Simulation summary

At the r²SCAN level, B$_2$Rh$_3$Y (P6/mmm, No. 191) shows an E_above_hull of 2 meV/atom, a cohesive energy E$_c$ of 6.24 eV per atom, a density of states at the Fermi level of 0.36 per eV per atom, a bare linear specific-heat coefficient γ$_b$ of 5.04 mJ/(mol K²) and a density of 8.87 g/cm³.